monoclinic Sn3Ga2Ba2 (C2/m) by DFT (r2SCAN) -> plasma frequency ωp 2.54 eV, root mean square (RMS) electron velocity on the Fermi surface 4.74 ×10⁵ m/s, ρ·λ 40.6 ×10⁻¹⁶ Ω m², minimum plasma frequency 1.58 eV, maximum plasma energy ħω_p 3.22 eV, resistivity × MFP along the best axis 27.1 ×10⁻¹⁶ Ω m²